{"compound": "Pt2ZrAl", "space_group": "P63/mmc", "system": "element: Zr", "method": "DFT (r2SCAN)", "mean screening shift of the Zr 3d5/2 core level [eV]": 0.17}